DFT results

- Cs1 F3 V1 [P63/mmc, #194], transition: Néel: PBE force theorem Curie-Weiss temperature by the force theorem -504 K, magnon bandwidth by the force theorem 132 meV, magnon speed by the force theorem 55.3 km/s